| Formula | Space group | Theory | Remark | Result |
|---|---|---|---|---|
| Cs2RbCrCl6 | Fm-3m | r2SCAN+U+rVV10 | - | highest NQR line (Cl) 10.7 MHz |
| Rb4LiPu3O12 | Fmm2 | DFT-r2SCAN | - | energy above hull 0.0 meV/atom; cohesive energy 4.89 eV/atom; density 6.63 g/cm³; formation energy with spin-orbit coupling -2.544 eV/atom |
| CaAg2PuS4 | I-4m2 | DFT-r2SCAN | - | magnetisation 0.28 T; spin polarisation at Fermi level 73 % |
| Zn2TaN3 | Cmc21 | DFT-r2SCAN | signs depend on the cell's orientation | ions' part of the Pockels coefficient (r33) -1.12 pm/V; ions' part of the Pockels coefficient (r42) 0.66 pm/V; ions' part of the Pockels coefficient (r51) 0.42 pm/V; ions' part of the Pockels coefficient (r23) 0.30 pm/V; ions' part of the Pockels coefficient (r13) 0.00 pm/V |